Simulation summary

## La2AgCu in Pmn21
GGA-PBEsol results
unit cell volume (8 atoms): 204.2 Å³

## Cu4Au5 in No. 139
r²SCAN results
unit cell volume: 269.6 Å³
number of formula units Z: 2

## brownmillerite-type Ca2MnGaO5 in No. 46
r²SCAN+U+rVV10 results
unit cell volume: 437.0 Å³
number of atoms in the cell: 36

## Cd2ZnSSe2 in Cmc21
PET-OMat-S (machine-learned potential) results
unit cell volume (Z = 4): 631.4 Å³